First-principles data

Task: estimate the r2SCAN+rVV10 result for C<sub>16</sub>H<sub>10</sub>Br<sub>2</sub>O<sub>3</sub> (No. 2).
Answer: NN C–H separation 1.08 angstrom, NN C–O separation 1.21 angstrom, nearest-neighbour spacing d(C–C) 1.35 angstrom and NN C–Br separation 1.89 angstrom

Task: estimate the GGA-PBEsol result for La3MnN (P4/mmm).
Answer: DOS within ~0.4 eV of E<sub>F</sub> 1.071 states/eV per atom, spin polarisation near the Fermi level -22.43 %, maximum phonon frequency at Γ (simulation cell) 361.4 1/cm and largest atomic spin magnetic moment 3.386 μ_B

Task: estimate the r²SCAN result for Sr6Mg5In (Cmmm).
Answer: Sr 4d contribution to N(E<sub>F</sub>) in states per eV per Sr atom 0.89, In 5s contribution to N(E<sub>F</sub>) in states per eV per In atom 0.027 and In 5p contribution to N(E<sub>F</sub>) in states per eV per In atom 1.10

Task: estimate the r²SCAN result for LiSc<sub>2</sub>TaO<sub>6</sub> (No. 146).
Answer: cell volume per atom 11.5 Å3/atom

Q: What does PET-MAD-S 1.6 (machine-learned potential) give for LaCu<sub>4</sub>Pd (No. 216)?
A: The B<sub>0</sub> is 95 GPa.

Task: estimate the r²SCAN result for BaSr<sub>2</sub>CaAu (No. 123).
Answer: unscreened Drude plasma energy 2.55 eV, lowest principal unscreened plasma frequency 2.49 eV, lowest bulk plasmon energy 4.18 eV, transparency window width above the plasmon energy 0.00 eV, LSPR quality factor −ε′/ε″ (λ = 633 nm) 0.56 and total solar absorptance of an opaque surface 39 %

Task: estimate the r2SCAN+rVV10 result for the α-Ti<sub>2</sub>Se (100)/cubic LiCl (100) interface (remark: this method failed a lab check: work of separation).
Answer: work of separation W<sub>sep</sub> 0.634 J m⁻²

Q: What does r2SCAN+U+rVV10 give for MnIF<sub>2</sub> (No. 12)?
A: The density of states at the Fermi level with spin-orbit coupling is 0.19 per eV per atom.

Task: estimate the GGA-PBEsol result for a (100)-oriented film of Nb<sub>2</sub>In<sub>5</sub> (about 10 Å thick, with Ga for the outermost In).
Answer: DOS within ~0.2 eV of E<sub>F</sub> 0.797 states/eV per atom

Task: estimate the r2SCAN with HSE06 band edges result for a substitutional Zr impurity at the La site in LaTa<sub>3</sub>O<sub>9</sub> (No. 62) (in the growth that favours it most) (remark: further charges may be stable).
Answer: defect formation energy at mid-gap -0.10 eV

Task: estimate the r²SCAN result for Ta<sub>2</sub>Nb<sub>4</sub>Ga<sub>3</sub>C<sub>3</sub> (No. 15).
Answer: density of states at the Fermi level with spin-orbit coupling 0.42 per eV per atom

Task: estimate the HISS result for Cs<sub>2</sub>RbMnO<sub>4</sub> (100) (No. 44) (9.4 Å film).
Answer: largest atomic spin magnetic moment 1.713 μ_B